1. rock-salt CaSe (Fm-3m): GGA-PBEsol conventional cell volume 201.5 Å³, number of atoms in the cell 8
2. tetragonal SnPbLa2O6 (I4/m, No. 87): MACE-MPA-0 (machine-learned potential) conventional cell volume 316.0 Å³, number of atoms in the cell 20